DFT results

Task: estimate the r²SCAN result for Th2Cu (I4/mcm).
Answer: absorption of a small sphere in water (400 to 700 nm) 9.5 μm²/μm³ and absorption of a small sphere in water (700 to 1350 nm) 2.3 μm²/μm³

Task: estimate the r²SCAN result for CaAu8Sn3 (R3m).
Answer: absorption of a small sphere in water (400 to 700 nm) 16 μm²/μm³ and absorption of a small sphere in water (700 to 1350 nm) 4.0 μm²/μm³

Task: estimate the r²SCAN result for CaLa3Ru (Pmmm).
Answer: absorption of a small sphere in water (400 to 700 nm) 20 μm²/μm³ and absorption of a small sphere in water (700 to 1350 nm) 6.1 μm²/μm³

Task: estimate the r²SCAN result for Nb4WMo5 (P4/mmm).
Answer: absorption of a small sphere in water (400 to 700 nm) 11 μm²/μm³ and absorption of a small sphere in water (700 to 1350 nm) 3.8 μm²/μm³

Task: estimate the r²SCAN result for ThB2C (R-3m).
Answer: absorption of a small sphere in water (400 to 700 nm) 14 μm²/μm³ and absorption of a small sphere in water (700 to 1350 nm) 5.7 μm²/μm³

Q: What does r²SCAN give for Sc4PTeSe2 (P2/m)?
A: The absorption of a small sphere in water (400 to 700 nm) is 17 μm²/μm³ and the absorption of a small sphere in water (700 to 1350 nm) is 14 μm²/μm³.

Task: estimate the r²SCAN result for LaAu5Ga2 (Immm).
Answer: absorption of a small sphere in water (400 to 700 nm) 23 μm²/μm³ and absorption of a small sphere in water (700 to 1350 nm) 4.0 μm²/μm³

Task: estimate the r²SCAN result for AgPdSe4 (P2/m).
Answer: absorption of a small sphere in water (400 to 700 nm) 20 μm²/μm³ and absorption of a small sphere in water (700 to 1350 nm) 4.7 μm²/μm³

Q: What does r²SCAN give for Sc3Au2Zn4 (C2/m)?
A: The absorption of a small sphere in water (400 to 700 nm) is 22 μm²/μm³ and the absorption of a small sphere in water (700 to 1350 nm) is 6.1 μm²/μm³.

Task: estimate the r²SCAN result for YPd2Au4 (I4/mmm).
Answer: absorption of a small sphere in water (400 to 700 nm) 21 μm²/μm³ and absorption of a small sphere in water (700 to 1350 nm) 4.3 μm²/μm³

Task: estimate the r²SCAN result for Ba3AuIn (Fmmm).
Answer: absorption of a small sphere in water (400 to 700 nm) 34 μm²/μm³ and absorption of a small sphere in water (700 to 1350 nm) 7.7 μm²/μm³

Task: estimate the r²SCAN result for HfRuAl5 (P4/mmm).
Answer: absorption of a small sphere in water (400 to 700 nm) 16 μm²/μm³ and absorption of a small sphere in water (700 to 1350 nm) 7.5 μm²/μm³